## WTaSe3Te (P3m1)
r2SCAN+D3(BJ) results
lowest optical-branch frequency at the BZ center (negative for an imaginary mode): 20.01 1/cm

## Sr5Ga6O14 (P21/c), Ga on Sr's site, site 4e at 0.16 0.09 0.47
r2SCAN with HSE06 band edges results
(+1/0) donor level above the valence band: 2.96 eV
(+1/0) donor level below the conduction band: 1.80 eV
(0/-1) acceptor level above the valence band: 3.25 eV
(0/-1) acceptor level below the conduction band: 1.52 eV

## Rh9La3GeB2 (P-3m1)
r²SCAN results
ε″ (interband, 0.5 eV): 6.9
ε″ (interband, 0.75 eV): 5.2
ε″ (interband, 1 eV): 12
ε″ (interband, 1.25 eV): 22
ε″ (interband, 1.5 eV): 34
ε″ (interband, 2 eV): 25

## MoHf4 (Fmmm)
rev-vdW-DF2 results
DOS near E_F (about ±0.2 eV): 1.445 states/eV per atom

## TiCsS2 (R3m)
rVV10 results
remark: doubtful
DOS near E_F (about ±0.2 eV): 0.483 states/eV per atom
average Fermi velocity: 1.761 10⁵ m/s

## SnPt6Pd12 (R-3)
r²SCAN results
volume per atom: 15 A^3/atom

## Mg2C (Fm-3m), (331) surface, ending in Mg over C, from the bulk band edges
HSE06 results
E_vac − E_CBM: 2.5 eV

## Os4Ho3Ge13 (Pm-3n)
r²SCAN results
partial DOS of Ho 5d states at E_F per eV and Ho atom: 0.28
partial DOS of Os 5d states at E_F per eV and Os atom: 0.45
partial DOS of Ge 4s states at E_F per eV and Ge atom: 0.028
partial DOS of Ge 4p states at E_F per eV and Ge atom: 0.25